At the r2SCAN+D3(BJ) level, Nb3VSe10 (space group Pm, No. 6) shows a cell volume V (14 atoms) of 358.2 Å³. At the DFT (r2SCAN) level, Cu4TiTe4 (space group I-42m, No. 121) shows a cell volume V (18 atoms) of 427.8 Å³.